First-principles data

Crystal	Space group	System	Method	Remark	Result	lab value
Al<sub>9</sub>CaLa<sub>2</sub>	R-3m	-	r2SCAN meta-GGA	-	average QTAIM charge of Ca 1.34 e; average QTAIM charge of La 1.08 e; average QTAIM charge of Al -0.39 e	-
Hf<sub>5</sub>Ir<sub>4</sub>Rh	P4/mmm	on the lattice of Hf5RhCo4	PBEsol+DMFT	-	computed band-gap energy 0.00 eV	-
W15Te6Se10S14	P-6	-	r²SCAN with independent particles and HSE06's gap	-	polarization anisotropy of the absorption onset 1.22 eV; electronic contribution to the relative permittivity at the independent-particle level 12.70; maximum theoretical power conversion efficiency (PCE) of a solar absorber layer 500 nm thick 25.3 %; α(589 nm) 3.31 per μm	-
V5WRh2	Amm2	-	r2SCAN meta-GGA	-	average QTAIM charge of V 0.74 e; average QTAIM charge of W -0.86 e; average QTAIM charge of Rh -1.41 e	-
Ge<sub>2</sub>Si<sub>3</sub>Sn	I-4m2	-	PET-MAD-S 1.6 (machine-learned potential)	-	lowest zone-centre optic mode frequency (negative when imaginary) 71.85 1/cm; average κ<sub>L</sub> at 300 K 26.15 W/m·K; lattice contribution to the thermal conductivity normal to the c axis at 300 K 31.41 W/m·K; directionally averaged lattice thermal conductivity at 300 K without isotope scattering 28.85 W/m·K	-
amorphous Al84Nb16 oxide	-	-	r²SCAN+rVV10	a learned potential made the glass	electronic dielectric constant ε<sub>el</sub> 3.29; static permittivity ε<sub>s</sub> 11.6	-
Eu<sub>3</sub>O<sub>7</sub>Sb	Cmcm	-	r2SCAN meta-GGA	-	average QTAIM charge of Eu 2.09 e; average QTAIM charge of Sb 3.06 e; average QTAIM charge of O -1.33 e	-
MgSe2O6F2	P-3	-	r²SCAN+rVV10	-	Pugh's ratio B/G 1.35; longitudinal wave velocity 3.68 km/s; shear sound velocity 2.24 km/s; v<sub>m</sub> 2.48 km/s; Θ<sub>D</sub> 304 K; minimum lattice contribution to the thermal conductivity 0.77 W/m·K	-
Au<sub>2</sub>Cs<sub>5</sub>	C2/c	-	r2SCAN meta-GGA	-	net spin moment 0.07 μB per atom	-
beta-PbO2	P42/mnm	+1.2% biaxial strain in the (100) plane	HSE12s	-	computed band-gap energy 0.49 eV	unstrained PbO2 (β, P42/mnm): optical gap 1.7 eV
NiGe2	Cmce	at 300 K	r2SCAN meta-GGA	metallic, and in good metals electrons carry most of the heat; the lattice part leaves out scattering by electrons, so may be too high	electronic thermal conductivity from the Wiedemann–Franz law at 300 K 43 W/m·K; phononic part of the thermal conductivity for heat flow along the crystallographic a axis 3.1 W/m·K; κ<sub>ph</sub> ∥ b 3.4 W/m·K; lattice thermal conductivity along the c axis 3.9 W/m·K	-
C<sub>24</sub>H<sub>26</sub>Cl<sub>2</sub>CoN<sub>4</sub>O<sub>16</sub>	P-1	-	r²SCAN+rVV10	-	m*<sub>h</sub>,b 1.7 mₑ	-
VMn2Co	Fm-3m	-	r2SCAN meta-GGA	-	11 component of the elastic stiffness tensor in Voigt notation 228 GPa; 12 component of the elastic stiffness tensor in Voigt notation 103 GPa; 44 component of the elastic stiffness tensor in Voigt notation 86.1 GPa	-
BiSSbSe<sub>2</sub>	P3m1	-	optPBE-vdW	-	ΔE<sub>f</sub> -0.37 eV atom⁻¹	-
Ge3O4	Pbam	-	r2SCAN meta-GGA	-	K<sub>0</sub> 78 GPa	-
Hf3TiN4	Pm-3m	double counting: following, bands: pbesol, kelvin: 600	PBEsol+DMFT at 600 K, paramagnetic	-	computed paramagnetic-phase band gap from dynamical mean-field theory 0.0 eV; mass enhancement m*/m from DFT+DMFT 1.16; Sommerfeld constant per formula unit calculated within DMFT 8.1 mJ/(mol K²); long-lived local magnetic moment (DMFT) 0.19 Bohr magnetons; DMFT instantaneous local magnetic moment 1.473 Bohr magnetons	-
Fm-3m Ir(111) on P-3m1 MgO2H2(0001)	-	-	r²SCAN+rVV10	this method failed a lab check: work of separation	work of separation per unit area 0.496 J/m²	-
Pm-3m YPt3(100) on R3m KNO3(11-20)	-	-	r²SCAN+rVV10 with HSE06 band edges	this method failed a lab check: a barrier's change between two metals on one substrate	electron barrier height 0.57 eV; hole barrier height 4.48 eV	-
CuIn<sub>x</sub>Ga<sub>1−x</sub>Se<sub>2</sub> (x = 0.25)	I-42d	random substitutional alloy	HSE06 hybrid DFT	-	computed band-gap energy 1.18 eV	undoped CuIn0.25Ga0.75Se2 (alloy, chalcopyrite, I-42d): band gap 1.46 eV
Zr9Ta4Pt	P63/mmc	-	r2SCAN meta-GGA	-	imaginary dielectric function ε<sub>2</sub> (interband only) at 0.5 eV 109; imaginary dielectric function ε<sub>2</sub> (interband only) at 0.75 eV 73; imaginary dielectric function ε<sub>2</sub> (interband only) at 1 eV 61; imaginary dielectric function ε<sub>2</sub> (interband only) at 1.25 eV 43; imaginary dielectric function ε<sub>2</sub> (interband only) at 1.5 eV 29; imaginary dielectric function ε<sub>2</sub> (interband only) at 2 eV 20	-
AsLa<sub>2</sub>Sn	Cmcm	-	r²SCAN+rVV10	-	ε<sub>1</sub> at 633 nm 9.0; ε″(633 nm) 11	-
AlC<sub>2</sub>Zr<sub>3</sub> MAX phase	-	-	r2SCAN meta-GGA	-	axial strain ε<sub>a</sub> (%) at a volume strain of 1% 0.30; percent change in lattice parameter c per 1% change in volume 0.40	-
Te<sub>8</sub>Ti<sub>3</sub>Zr	-	2D sheet	HISS	-	VBM depth below vacuum 4.86 eV	-
La<sub>2</sub>Pd<sub>3</sub>Sn<sub>2</sub>	C2/m	-	r2SCAN meta-GGA	-	shortest Pd–Sn distance 2.73 angstrom; shortest Pd–Pd bond length 2.85 angstrom; shortest La–Pd distance 3.10 angstrom	-